1. Na2CeO3 in C2/m: r2SCAN+rVV10 formation energy -2.70 eV/atom
2. MgSr₂Ge₂O₇ melilite: GGA-PBEsol formation energy -2.45 eV/atom
3. Hf₂CdSrO₆ in R3: r²SCAN formation energy -3.18 eV/atom
4. W7Rh2Sn in P4/mmm: GGA-PBE formation energy 0.00 eV/atom
5. Pd11Tl5 in P4/mmm: r²SCAN formation energy -0.19 eV/atom
6. CdI2-type MgI2 in P-3m1: optB86b-vdW formation energy -1.09 eV/atom; vs lab value: formation enthalpy = -86 kcal/mol, or -1.24 eV/atom (298 K)
7. Ba2PtIrN2 in P42/mnm: r²SCAN formation energy -0.75 eV/atom
8. W₂TaTi in P4mm: AM05 formation energy -0.01 eV/atom
9. MnCsCl₄ in P4/mbm: r2SCAN+U formation energy -1.60 eV/atom
10. Pd₃Gd₃Sb₂As in P3m1: r²SCAN formation energy -1.18 eV/atom
11. AgCs₂GeBr₄Cl₂ in I4/mmm: r²SCAN formation energy -1.29 eV/atom
12. FeTlCl₃F in Amm2: r2SCAN+U+rVV10 formation energy -1.41 eV/atom
13. La2NiPtO6 in P21/c: GGA-PBE formation energy -2.06 eV/atom
14. Co₃Ta₄ in P6/mmm: r²SCAN formation energy -0.10 eV/atom
15. BiBa₄KP₂ in C2/c, no spin: r2SCAN+rVV10 formation energy -1.12 eV/atom
16. Ac₂O₃ in P3̄m1: GGA-PBE formation energy -3.30 eV/atom
17. UNaO₃F in R3m: r2SCAN+rVV10 formation energy -3.17 eV/atom
18. β-BaB₂O₄: r²SCAN formation energy -2.89 eV/atom
19. Al₄SbP₃ in P4̄3m: r²SCAN (remark: doubtful: it includes the strain energy of another functional's geometry) formation energy -0.57 eV/atom
20. LiRbSiP₂ in Cccm: r2SCAN+rVV10 formation energy -0.67 eV/atom
21. AlNi₁₆Co₆Sc₆ in Fm3̄m: r²SCAN formation energy -0.34 eV/atom
22. SF2 in P21: r2SCAN+D4 formation energy -1.17 eV/atom
23. L21 InPd₂Y: LDA formation energy -0.86 eV/atom
24. Tl2AgSbSe4 in C2/c: r2SCAN+rVV10 formation energy -0.30 eV/atom